Computed values

r2SCAN + spin-orbit coupling predicts that holes in BaBiO(AsO4) (space group P-1, #2) has a S (900 K, doping 1e+18 cm⁻³) of 760 uV/K, a S (900 K, doping 1e+19 cm⁻³) of 562 uV/K, a S (900 K, doping 1e+20 cm⁻³) of 364 uV/K and a S (900 K, doping 1e+21 cm⁻³) of 168 uV/K.
r2SCAN + spin-orbit coupling predicts that electrons in BaGa2SiS6 (space group P1, #1) has a S (900 K, doping 1e+18 cm⁻³) of -600 uV/K, a S (900 K, doping 1e+19 cm⁻³) of -404 uV/K, a S (900 K, doping 1e+20 cm⁻³) of -225 uV/K and a S (900 K, doping 1e+21 cm⁻³) of -107 uV/K.
r2SCAN + spin-orbit coupling predicts that electrons in InAsS (space group P21/m, #11) (remark: The undoped crystal's own electrons and holes change the coefficient by 10 μV/K or more up to 10²⁰ per cm³ at 300 K, up to 10²⁰ at 600 K and up to 10²¹ at 900 K, and the second set's often at heavier doping and lower temperature too. Those values hang on the overlap, and on giving electrons and holes the same relaxation time. r2SCAN can close a real gap. HSE06 gives these bands no gap) has a S (900 K, doping 1e+19 cm⁻³) of -18 uV/K, a S (900 K, doping 1e+20 cm⁻³) of -37 uV/K and a S (900 K, doping 1e+21 cm⁻³) of -98 uV/K.
HSE06 + spin-orbit coupling predicts that holes in Ag2ZnO4 (space group I41/a, #88) has a S (900 K, doping 1e+18 cm⁻³) of 823 uV/K, a S (900 K, doping 1e+19 cm⁻³) of 625 uV/K, a S (900 K, doping 1e+20 cm⁻³) of 426 uV/K and a S (900 K, doping 1e+21 cm⁻³) of 228 uV/K.
r2SCAN + spin-orbit coupling predicts that holes in CsCu2Sc3Te6 (space group C2/m, #12) (remark: The undoped crystal's own electrons and holes change the coefficient by 10 μV/K or more up to 10¹⁹ per cm³ at 300 K, up to 10¹⁹ at 600 K and up to 10²⁰ at 900 K, and the second set's often at heavier doping and lower temperature too. Those values hang on the gap, and on giving electrons and holes the same relaxation time. r2SCAN usually makes a gap too narrow. HSE06 gives these bands a gap of 0.47 eV) has a S (900 K, doping 1e+18 cm⁻³) of 14 uV/K, a S (900 K, doping 1e+19 cm⁻³) of 29 uV/K and a S (900 K, doping 1e+20 cm⁻³) of 101 uV/K.
HSE06 + spin-orbit coupling gives electrons in CaAu2GeSe4 (space group I222, #23) a S (900 K, doping 1e+18 cm⁻³) of -577 uV/K, a S (900 K, doping 1e+19 cm⁻³) of -381 uV/K, a S (900 K, doping 1e+20 cm⁻³) of -199 uV/K and a S (900 K, doping 1e+21 cm⁻³) of -79 uV/K.
r2SCAN + spin-orbit coupling predicts that holes in Pb2Bi2Se5 (space group P-3m1) (remark: The undoped crystal's own electrons and holes change the coefficient by 10 μV/K or more up to 10¹⁸ per cm³ at 300 K, up to 10¹⁹ at 600 K and up to 10²⁰ at 900 K, and the second set's often at heavier doping and lower temperature too. Those values hang on the gap, and on giving electrons and holes the same relaxation time. r2SCAN usually makes a gap too narrow. HSE06 gives these bands a gap of 0.30 eV) has a S (900 K, doping 1e+20 cm⁻³) of 282 uV/K and a S (900 K, doping 1e+21 cm⁻³) of 125 uV/K.
HSE06 + spin-orbit coupling gives holes in CdI2-type hafnium disulphide a S (900 K, doping 1e+18 cm⁻³) of 702 uV/K, a S (900 K, doping 1e+19 cm⁻³) of 504 uV/K, a S (900 K, doping 1e+20 cm⁻³) of 308 uV/K and a S (900 K, doping 1e+21 cm⁻³) of 132 uV/K.
HSE06 + spin-orbit coupling predicts that holes in Ca3C3Se (space group P-6m2, #187) has a S (900 K, doping 1e+18 cm⁻³) of 661 uV/K, a S (900 K, doping 1e+19 cm⁻³) of 463 uV/K, a S (900 K, doping 1e+20 cm⁻³) of 271 uV/K and a S (900 K, doping 1e+21 cm⁻³) of 109 uV/K.
r2SCAN + spin-orbit coupling gives holes in Cs3IO5 (space group Cmcm, #63) (remark: The holes are so heavy that they may hop rather than move in bands, which the calculation assumes) a S (900 K, doping 1e+18 cm⁻³) of 825 uV/K, a S (900 K, doping 1e+19 cm⁻³) of 627 uV/K, a S (900 K, doping 1e+20 cm⁻³) of 428 uV/K and a S (900 K, doping 1e+21 cm⁻³) of 225 uV/K.
r2SCAN + spin-orbit coupling predicts that electrons in ThCuPO (space group P4/nmm, #129) (remark: The undoped crystal's own electrons and holes change the coefficient by 10 μV/K or more up to 10²⁰ per cm³ at 300 K, up to 10²⁰ at 600 K and up to 10²⁰ at 900 K, and the second set's often at heavier doping and lower temperature too. Those values, of which some even have their sign reversed, hang on the overlap, and on giving electrons and holes the same relaxation time. r2SCAN can close a real gap) has a S (900 K, doping 1e+18 cm⁻³) of 3 uV/K, a S (900 K, doping 1e+20 cm⁻³) of -30 uV/K and a S (900 K, doping 1e+21 cm⁻³) of -54 uV/K.
r2SCAN + spin-orbit coupling predicts that holes in K2Zn(NH2)4 (potassium amidozincate) (space group P-1, #2) has a S (900 K, doping 1e+18 cm⁻³) of 761 uV/K, a S (900 K, doping 1e+19 cm⁻³) of 563 uV/K, a S (900 K, doping 1e+20 cm⁻³) of 365 uV/K and a S (900 K, doping 1e+21 cm⁻³) of 170 uV/K.